Calculated properties

Within MACE-MPA-0 (machine-learned potential), Ni2PdSn4 (space group R-3m, rhombohedral) (at a pressure of 16 GPa) (remark: without LO-TO splitting) is found to have a highest optical phonon frequency at Γ of 256 cm⁻¹.
Within DFT (r2SCAN), Cd3K6O (space group C2/m, monoclinic) (remark: without LO-TO splitting) is found to have a highest optical phonon frequency at Γ of 278 cm⁻¹.
Within DFT (PBEsol), CuOSSc (space group P4/nmm, tetragonal) (remark: without LO-TO splitting) is found to have a highest optical phonon frequency at Γ of 583 cm⁻¹.
AgTeTl (space group Pnma, orthorhombic) was studied in DFT (PBEsol) (remark: without LO-TO splitting), where its highest optical phonon frequency at Γ equals 142 cm⁻¹.
BiCu2LaO2Se2 (space group P4mm, tetragonal) (+0.5% biaxial strain parallel to (100)) was studied in MACE-MPA-0 (machine-learned potential) (remark: without LO-TO splitting), where its highest optical phonon frequency at Γ equals 375 cm⁻¹.
L10 IrV (space group P4/mmm, tetragonal) was studied in DFT (r2SCAN) (remark: without LO-TO splitting), where its highest optical phonon frequency at Γ equals 246 cm⁻¹.
Within r2SCAN+D3(BJ), Br2INbO (space group C2, monoclinic) (remark: without LO-TO splitting) is found to have a highest optical phonon frequency at Γ of 593 cm⁻¹.
Within r2SCAN+rVV10, AgH4NS4W (space group I-4, tetragonal) (remark: has imaginary modes; without LO-TO splitting) is found to have a highest optical phonon frequency at Γ of 3364 cm⁻¹.
Within PET-OMat-S+D3(BJ) (machine-learned potential), half-Heusler BiRhZr (remark: without LO-TO splitting) is found to have a highest optical phonon frequency at Γ of 197 cm⁻¹.
Within EAM (force field), TaPt2Ni (space group I4/mmm) (remark: doubtful: it relaxed to a cell whose proportions differ from the given one's by over 8%; without LO-TO splitting) is found to have a highest optical phonon frequency at Γ of 213 cm⁻¹.
Within DFT (PBEsol), Li2O8Ti3Zn (space group P2_13, cubic) ((001) biaxial strain, ε∥ = +1.6%, ε⊥ = 0) (remark: without LO-TO splitting) is found to have a highest optical phonon frequency at Γ of 704 cm⁻¹.
ScNbO4 (space group Pnc2) was studied in DFT (r2SCAN) (remark: without LO-TO splitting), where its highest optical phonon frequency at Γ equals 844 cm⁻¹.
Within DFT (r2SCAN), YbPd2Si2 (space group I4/mmm) (remark: without LO-TO splitting) is found to have a highest optical phonon frequency at Γ of 423 cm⁻¹.
Within DFT (LDA), Au3Te4V (space group P-43m, cubic) (at the lattice parameters of Ag3VTe4) (remark: without LO-TO splitting) is found to have a highest optical phonon frequency at Γ of 244 cm⁻¹.
Within SevenNet-l3i5 (machine-learned potential), YInOSe2 (space group P4/nmm) (remark: without LO-TO splitting) is found to have a highest optical phonon frequency at Γ of 488 cm⁻¹.
Within DFT (r2SCAN), FeNiSb2Zr2 (space group I-42d, tetragonal) (remark: without LO-TO splitting) is found to have a highest optical phonon frequency at Γ of 266 cm⁻¹.
Within DFT (PBEsol), calcium metagermanate perovskite (space group Pnma, orthorhombic) (-1.5% biaxial strain parallel to (100)) (remark: without LO-TO splitting) is found to have a highest optical phonon frequency at Γ of 772 cm⁻¹.
AcNaS2 (space group I4_1/amd, tetragonal) was studied in r2SCAN+rVV10 (remark: without LO-TO splitting), where its highest optical phonon frequency at Γ equals 234 cm⁻¹.
Pt2SnY2 (space group Immm, orthorhombic) was studied in DFT (PBEsol) (remark: without LO-TO splitting), where its highest optical phonon frequency at Γ equals 189 cm⁻¹.
Within PET-MAD-S 1.6 (machine-learned potential), AuGaTe2 (space group I-42d, tetragonal) (at the lattice parameters of AuAlTe2) (remark: without LO-TO splitting) is found to have a highest optical phonon frequency at Γ of 198 cm⁻¹.
NbNi2O7P (space group Cm, monoclinic) was studied in DFT (r2SCAN) (remark: not the ground state; without LO-TO splitting), where its highest optical phonon frequency at Γ equals 1089 cm⁻¹.
Within DFT (PBEsol), L10 CoPt (space group P4/mmm, tetragonal) (uniaxial [001] strain of +1%) (remark: without LO-TO splitting) is found to have a highest optical phonon frequency at Γ of 220 cm⁻¹.
BiSbTe2I2 (space group Pm) was studied in MACE-MPA-0+D3(BJ) (machine-learned potential) (remark: without LO-TO splitting), where its highest optical phonon frequency at Γ equals 170 cm⁻¹.
Au2Si2Y (space group I4/mmm, tetragonal) (applied [110]–[001] shear of +2.25%) was studied in PET-MAD-S 1.6 (machine-learned potential) (remark: without LO-TO splitting), where its highest optical phonon frequency at Γ equals 490 cm⁻¹.